Ta5Os (space group P4/mmm)
functional: MACE-MPA-0 (machine-learned potential)
remark: without LO-TO splitting
highest-frequency Γ mode without LO–TO splitting: 176 1/cm

Ni₄In (space group No. 87)
functional: r2SCAN
resistivity–mean free path product along the worst axis: 10.1 ×10⁻¹⁶ Ω m²
transport spin polarisation: 69 %

BP(110) [F4̄3m]/Hf₂N₂S(0001) [P3̄m1]
functional: r2SCAN+rVV10
interface separation energy: 1.21 J/m²
minimum interfacial distance: 1.57 Å
interface dipole potential: 0.73 eV

RbTl₂V₃F₁₂ (space group No. 166)
functional: HSE06
highest V on-site moment magnitude within atom-centered spheres: 1.52 μB

AlB2-type CaSi₂ (space group No. 191)
functional: SevenNet-0 (machine-learned potential)
lowest Γ-point phonon frequency excluding acoustic modes (imaginary reported as negative): -45.62 1/cm

Ti₂Bi₅S₁₂ (space group No. 12)
functional: PBEsol
elastic Debye temperature θD: 210.1 K

Mn2Ni5Sn (space group Pbam)
functional: r2SCAN
shortest Mn–Ni distance: 2.45 Å
nearest-neighbour spacing d(Ni–Ni): 2.53 Å
shortest Ni–Sn distance: 2.57 Å

BaZr2F10 (space group C2/c)
functional: r2SCAN
average partial charge on barium by Bader partitioning: 1.79 e
average partial charge on zirconium by Bader partitioning: 2.88 e
average partial charge on fluorine by Bader partitioning: -0.76 e

γ-MnS (space group P63mc)
functional: r2SCAN
calculated bandgap energy: 2.50 eV

CdZnAl4O8 (space group R3m)
functional: HSE06
density ρ: 4.881 g/cm³
average nearest-neighbour interatomic distance: 1.880 Å
length of lattice vector a: 5.790 Å
length of lattice vector c: 14.54 Å
average distance from Al to its 4 nearest neighbors: 1.886 Å

ScI3 (space group R-3), +3% biaxial strain in the (0001) plane
functional: LDA
lowest Γ-point phonon frequency excluding acoustic modes (imaginary reported as negative): 42.60 1/cm

PbMgMn₂F₈ (space group No. 65)
functional: r2SCAN+U
enthalpy of formation: -3.02 eV atom⁻¹

La₈Ir₃Pt₂ (space group No. 2)
functional: r2SCAN
bulk modulus B: 35 GPa

ZrO₂(111) [Fm3̄m]/SrZn₂P₂(0001) [P3̄m1]
functional: r2SCAN+rVV10 with HSE06 band edges
Ev(ZrO₂) - Ev(SrZn₂P₂): -3.70 eV
Ec(ZrO₂) - Ec(SrZn₂P₂): -0.150 eV

NaGe₃P₃ (space group No. 26)
functional: HSE06+SOC
intrinsic a-axis thermopower at 900 K: -652 μV K⁻¹
intrinsic Seebeck coefficient along the b axis at 900 K: -406 μV K⁻¹
undoped thermopower at 900 K with ∇T along c: -249 μV K⁻¹

Sr₃Cu₂O₄Cl₂ (space group No. 139)
functional: r2SCAN
electron effective mass mn* (density of states): 2.9 m0
Nc at 300 K: 1.2e+20 cm^-3
energy of the next same-spin conduction band above the lowest conduction band: 0.00 eV
effective mass of a hole (m*h): 0.52 m0
DOS effective mass m*_DOS (holes): 2.9 m0
valence-band effective DOS at 300 K: 1.3e+20 cm^-3

HfSeH2 (space group R-3m)
functional: r2SCAN+D3(BJ)
lowest Γ-point phonon frequency excluding acoustic modes (imaginary reported as negative): 43.54 1/cm

monoclinic HfO2 (space group P21/c), W on Hf's site
functional: r2SCAN
transition level ε(+2/+1) measured from the VBM: 2.22 eV
transition level ε(+1/0) measured from the VBM: 2.80 eV
acceptor ionization energy (0/-1): 4.21 eV

TiPN₃ (space group No. 38), for T = 600 K
functional: r2SCAN
100 × F_cubic/F_harmonic at classical thermal displacements: 17
four-phonon scattering as a percentage of all scattering of heat-carrying phonons: 19
coherences' conductivity κC as a percentage of total lattice thermal conductivity: 7

Y₆GaS₅ (space group No. 12)
functional: r2SCAN
average partial charge on yttrium by Bader partitioning: 1.74 e
average partial charge on gallium by Bader partitioning: -2.18 e
average partial charge on sulfur by Bader partitioning: -1.65 e

BaCaTi2O6 (space group I4mm)
functional: r2SCANh
enthalpy of formation: -3.41 eV atom⁻¹

Rb₂TiI₄F₂ (space group No. 12)
functional: r2SCAN+rVV10
average volume per atom: 34.4 Å3/atom

LaTlS₂ (space group No. 166)
functional: HSE06
calculated bandgap energy: 2.69 eV

RbZn3F9 (space group P6/mmm)
functional: r2SCAN
average partial charge on rubidium by Bader partitioning: 0.94 e
average partial charge on zinc by Bader partitioning: 1.71 e
average partial charge on fluorine by Bader partitioning: -0.68 e